Calculated properties

HSE06 predicts that cubic Ba₄AsSe₃ (space group Pm-3m) has a sizes of the largest moments within atomic spheres (As) of 0.66 μB.
r2SCAN gives rhombohedral AmHf(BO₃)₂ (space group R-3c) a magnetic moment of 0.7 μB/atom.